DFT results

SbAsSe3 (Pnma, #62) by r2SCAN+D4 => unit-cell volume (Z = 4) 520.0 Å³
In3Al5N8 (P3m1, #156) by PET-OMAD-S+D3(BJ) (machine-learned potential) => unit cell volume 192.8 Å³, number of formula units Z 1
Y6IrO12 (R-3, #148) by DFT (r2SCAN) => cell volume (hexagonal axes) 768.4 Å³, number of atoms in the cell 57
copper tungstate (P-1, #2) by r2SCAN+U => volume of the unit cell (36 atoms) 504.4 Å³
Zn2SnGeN4 (Pc) by DFT (r2SCAN) => conventional cell volume 198.0 Å³, number of formula units Z 2, volume per atom 12.38 Å³
Mg2Rh2Si (P4/mbm, #127) by DFT (r2SCAN) => cell volume (10 atoms) 159.2 Å³
W2Mo2SSe7 (Pm) by PBE+D3(BJ) => conventional cell volume (12 atoms) 234.1 Å³
GeSi5C2 (P3m1, #156) by DFT-PBEsol => conventional cell volume 117.9 Å³, number of formula units Z 1
Cu3MgFe4O12 (Im-3) by r2SCAN+U => conventional cell volume (40 atoms) 390.0 Å³
TiZn3 (P63/mmc) by mBEEF => cell volume V (8 atoms) 115.2 Å³
BiSbSTe2 (R3m, #160) by PET-OMat-S+D3(BJ) (machine-learned potential) => cell volume V (hexagonal axes) 449.8 Å³, number of atoms in the cell 15, volume per atom 29.98 Å³
Ir2CuGa (Fm-3m) by DFT (r2SCAN) => unit cell volume (16 atoms) 213.1 Å³
Zr2GeSn (P3m1) by revPBE => unit cell volume 199.4 Å³, number of formula units Z 2
Zr2SnO5 (P21/c, #14) by DFT (r2SCAN) => unit-cell volume 853.8 Å³, number of atoms in the cell 64
YCu2Sb2 (P4/nmm) by r2SCAN+rVV10 => volume of the unit cell 207.0 Å³, number of atoms in the cell 10
TiHf2NbO8 (Cmmm, #65) by DFT (r2SCAN) => volume of the unit cell (Z = 2) 287.3 Å³
Ca3RhBi3 (Pnma, #62) by r2SCAN+rVV10 => volume of the conventional unit cell 865.8 Å³, number of formula units Z 4
chromium monosilicide (P21/c, #14) by SOGGA => unit cell volume 92.43 Å³, number of atoms in the cell 8
Ga2Nb3Br9 (C2/m, #12) by r2SCAN+rVV10 => cell volume V (Z = 4) 1544 Å³
RbVBr3 (P-3c1, #165) by r2SCAN+U+rVV10 => conventional cell volume (Z = 6) 888.3 Å³
SnGeSTe (R3m) by DFT-PBEsol => unit cell volume (hexagonal axes, 12 atoms) 300.6 Å³
Ta3CN2 (Amm2, #38) by PET-OMAD-S (machine-learned potential) => volume of the unit cell (12 atoms) 137.6 Å³
MnCo2Ge (I4/mmm, #139) by SevenNet-0 (machine-learned potential) => volume of the unit cell 94.27 Å³, number of formula units Z 2, volume per atom 11.78 Å³
HfPt3S6Se2 (P3m1, #156) by optPBE-vdW => volume of the conventional unit cell (Z = 1) 258.4 Å³, volume per atom 21.53 Å³
LaPtAl2 (Cmcm) by SevenNet-0 (machine-learned potential) => cell volume (Z = 4) 347.7 Å³
Cd5OS4 (I-4m2, #119) by DFT (r2SCAN) => unit cell volume (20 atoms) 463.0 Å³
ReSSe (R3m, #160) by r2SCAN+D3(BJ) => unit cell volume (hexagonal axes, Z = 3) 167.9 Å³
cubic cesium lead chloride (Pm-3m, #221) by HSEsol => unit cell volume 177.8 Å³, number of formula units Z 1, volume per atom 35.57 Å³
CdMgSSe (Pmm2, #25) by DFT-PBE => unit-cell volume 105.5 Å³, number of formula units Z 1
Cu2ZrTe3 (P21/m, #11) by vdW-DF3-opt2 => unit cell volume (Z = 2) 303.2 Å³
rhombohedral silver bismuth selenide by hybrid DFT (HSE06) => unit cell volume (hexagonal axes, 12 atoms) 298.9 Å³
Cu6Se3S (R3) by DFT-PBEsol => unit cell volume (hexagonal axes) 472.9 Å³, number of formula units Z 3